First-principles data

1. YTa3S6 (space group P6322, no. 182): HSE06 theoretical band gap 0.90 eV
2. RbIrTeO6 (space group P312, no. 149): HSE06 theoretical band gap 1.66 eV
3. Ta3P5 (space group Cmcm, no. 63): HSE03+SOC theoretical band gap 0.00 eV
4. Hf3Zn (space group Pm-3m, no. 221): HSE06 theoretical band gap 0.00 eV
5. TbPtGe (space group Pnma, no. 62): r²SCAN (remark: 4f levels left out) theoretical band gap 0.00 eV
6. ordered Mg0.75Zn0.25O (space group P-43m, no. 215), 8 GPa: HSE06 theoretical band gap 4.61 eV
7. ZrTi2C (space group C2/m, no. 12): LAK theoretical band gap 0.00 eV
8. ZnBe3Te4 (space group P-43m, no. 215): r²SCAN theoretical band gap 2.26 eV
9. CoPd2Ni (space group R3m), (11-20) surface, 4.0 Å film: LDA theoretical band gap 0.00 eV
10. TiFeCuSb (space group F-43m, no. 216): r²SCAN theoretical band gap 0.00 eV
11. CoAsTe (space group P213): r2SCAN+rVV10 theoretical band gap 0.58 eV
12. NaEuCoH6 (space group F-43m): HSE06 theoretical band gap 1.45 eV
13. K3NaNb4O12 (space group Im-3m), -3.6% biaxial strain in the (111) plane, other dimensions held: HSE06 theoretical band gap 2.98 eV
14. RbLi2CrO4 (space group I-42m, no. 121), AFM stacking of FM (101) layers: LDA+U theoretical band gap 1.35 eV
15. TlCuZrTe2S (space group Cmcm): HSE06 theoretical band gap 0.31 eV
16. Sn2Ge3SSe4 (space group R3m), +1.2% biaxial strain in the (10-10) plane: r²SCAN theoretical band gap 0.28 eV
17. Tl2CrU2S6 (space group C2/m, no. 12): r2SCAN+rVV10 theoretical band gap 0.00 eV
18. EuPdPb2 (space group Cmcm, no. 63): r²SCAN theoretical band gap 0.00 eV
19. Ga2BP3 (space group P3m1, no. 156): LMBJ theoretical band gap 1.58 eV
20. GaTi2TaO8 (space group P2/c, no. 13): r2SCANh theoretical band gap 4.45 eV
21. CsKRe2O8 (space group R-3m, no. 166): HSE06 theoretical band gap 5.95 eV
22. Pd5Pt5Ru2 (space group Pmma, no. 51), 2/2 SL: GAM theoretical band gap 0.00 eV
23. barium nitridoborate (Ba3B2N4) (space group P212121, no. 19): HSE06 theoretical band gap 3.57 eV
24. Ga2B4N5As (space group P3m1): HSE06 theoretical band gap 0.00 eV